When orthorhombic Sr3Sn2O7(100) on orthorhombic Sr3P4(110) is calculated with r2SCAN+rVV10, the work of separation is 0.76 J/m², the shortest distance across is 2.42 Å and the interface dipole is -0.99 eV.
When tetragonal BPO4(100) on anti-Ruddlesden-Popper Ca4P2O(001) is calculated with r2SCAN+rVV10, the work of separation is 0.36 J/m², the shortest distance across is 2.46 Å and the interface dipole is -0.26 eV.